Simulation summary

monoclinic Zn₄Ni₂ScY₅ (C2/m, no. 12), +2% biaxial strain in the (001) plane
functional: r²SCAN
first-shell Sc bond distance (max.): 3.535 angstrom
(001) out-of-plane strain: -1.382 %